First-principles data

At the r²SCAN level, Ti3Rh6In2Sn (Immm) shows a unit-cell volume (Z = 2) of 371.7 Å³ and a volume per atom of 15.49 Å³.

At the BEEF-vdW level, orthorhombic ordered ScGa$_{0.5}$Al$_{0.5}$ (#51) shows a unit-cell volume (8 atoms) of 152.4 Å³ and a volume per atom of 19.05 Å³.

At the LDA level, YScGa2N4 (C2/m) shows a unit-cell volume (Z = 2) of 175.8 Å³.

At the LDA level, hexagonal ZnZrPd$_{2}$ (#194) shows a unit-cell volume (8 atoms) of 128.9 Å³.

At the BEEF-vdW level, perovskite gadolinium orthochromite shows a unit-cell volume (20 atoms) of 230.8 Å³ and a volume per atom of 11.54 Å³.

At the r²SCAN+rVV10 level, Mg3NCl2I (Pm) shows a unit-cell volume of 162.2 Å³, a number of atoms in the cell of 7 and a volume per atom of 23.17 Å³.

At the r²SCAN+rVV10 level, orthorhombic WOF$_{3}$ (#63) shows a unit-cell volume of 246.4 Å³ and a number of atoms in the cell of 20.

At the LDA level, tetragonal Ca$_{3}$Sc$_{2}$O$_{6}$ (#139) shows a unit-cell volume (Z = 2) of 288.9 Å³.

According to SOGGA11, orthorhombic Mg$_{6}$Zr$_{3}$Sc$_{5}$ (#38) has a unit-cell volume (Z = 2) of 693.7 Å³.

According to r²SCAN, TlSrHg2 (Fm-3m) has a unit-cell volume (Z = 4) of 447.3 Å³.

According to PET-OMat-S (machine-learned potential), Al7Mn2 (C2/m) has a unit-cell volume (18 atoms) of 258.9 Å³.

At the r²SCAN+D3(BJ)-ATM level, tetragonal Nb$_{8}$Ag (#139) shows a unit-cell volume (18 atoms) of 320.5 Å³ and a volume per atom of 17.80 Å³.